Computed values

Compound, Space group, Theory, Conventional cell volume [Å³], Number of formula units Z
tetragonal LaTiSiGe2, "I-4m2, tetragonal", r²SCAN, 200.7, 2